First-principles data

With DFT (r2SCAN), we obtain for Pt1 Rh2 Sc3 (P4/mmm, no. 123) (-3% biaxial strain in the (001) plane, other dimensions held) a calculated band gap of 0.0 eV.
Calculations on Au2 Bi3 Na3 (Cmcm, no. 63) with HSE06 with spin-orbit coupling yield a calculated band gap of 0.0 eV.
With hybrid DFT (HSE06), we obtain for CuZn2GaS4 (I-4) a calculated band gap of 2.5 eV.
With rev-vdW-DF2, we obtain for Au1 In1 Sb4 Sn4 (P2, no. 3) (-1% uniaxial strain along [001]) a calculated band gap of 0.0 eV.
With hybrid DFT (HSE06), we obtain for Cu1 K2 O4 Si1 (Pca21, no. 29) a calculated band gap of 3.1 eV.
With hybrid DFT (HSE06), we obtain for IrB (F-43m) (remark: without spin-orbit coupling) a calculated band gap of 0.4 eV.
With r²SCAN+rVV10, we obtain for Tl4PdP2S8 (P-1) a calculated band gap of 1.6 eV.
Calculations on Cd3 S1 Se5 Sn3 (P3m1, no. 156) with hybrid DFT (HSE06) yield a calculated band gap of 0.9 eV.